Computed values

r²SCAN predicts that ZrCu4Zn [F-43m] has a unit-cell volume of 325.4 Å³ and a number of atoms in the cell of 24.
PBEsol gives tetragonal HfCo$_{2}$Ni$_{2}$In$_{3}$ [P-4m2] a unit-cell volume of 118.2 Å³, a number of formula units Z of 1 and a volume per atom of 14.77 Å³.
r2SCAN+D4 gives trigonal CdP$_{2}$ [P-3m1] a unit-cell volume (Z = 1) of 65.10 Å³.
MACE-MPA-0 (machine-learned potential) gives tetragonal Sn$_{2}$LaNbO$_{6}$ [P4/mmm] a unit-cell volume (Z = 1) of 163.9 Å³ and a volume per atom of 16.39 Å³.
PET-OMat-S (machine-learned potential) gives tetragonal Mn$_{2}$RhPd [P4/mmm] (remark: not the ground state) a unit-cell volume of 58.68 Å³ and a number of formula units Z of 1.
SevenNet-0 (machine-learned potential) gives delafossite AuAlO$_{2}$ [R-3m] a unit-cell volume (hexagonal axes) of 138.3 Å³ and a number of formula units Z of 3.
rVV10 gives Li2IrI6 [P-31m] a unit-cell volume (Z = 1) of 284.0 Å³ and a volume per atom of 31.55 Å³.
MS2 predicts that tetragonal Ag$_{2}$AlGaSe$_{4}$ [I-4] has a unit-cell volume of 393.2 Å³, a number of atoms in the cell of 16 and a volume per atom of 24.57 Å³.
LDA predicts that orthorhombic SrLuAgSe$_{3}$ [Cmcm] has a unit-cell volume of 556.6 Å³ and a number of formula units Z of 4.
vdW-DF3-opt2 predicts that La2Pt5Si2 [P4/mmm] has a unit-cell volume (Z = 1) of 167.0 Å³.
PET-OMAD-S (machine-learned potential) gives hexagonal WSe$_{3}$ [P6/mmm] a unit-cell volume of 377.4 Å³ and a number of atoms in the cell of 12.
PBEsol predicts that trigonal MgZn$_{3}$Se$_{2}$Te$_{2}$ [P3m1] has a unit-cell volume (8 atoms) of 209.9 Å³.